Simulation summary

Within GGA-PBEsol, tetragonal Ag2AuPt (P4mm, no. 99) is found to have a product of resistivity and electron mean free path, averaged over directions of 9.243 10⁻¹⁶ Ω m², a basal-plane ρλ of 8.277 10⁻¹⁶ Ω m², a ρλ along the c-axis of 12.06 10⁻¹⁶ Ω m², an isotropic Poisson ratio (VRH) of 0.382, a longitudinal wave speed cL in a polycrystal of 3.774 km s⁻¹ and a speed of sound (shear waves, polycrystal) of 1.648 km s⁻¹.